DFT (r2SCAN) run on manganese rhodium selenide (Mn₂RhSe₄) [Cm, monoclinic] finished: mean on-site force constant Φii of Mn = 85 N/m, mean on-site force constant Φii of Rh = 187 N/m, mean on-site force constant Φii of Se = 109 N/m